{"compound": "Hg2Rb3Cl5F2", "space_group": "I4/mmm", "method": "r²SCAN+rVV10", "unit cell volume [Å³]": 673.0, "number of atoms in the cell": 24, "volume per atom [Å³]": 28.04}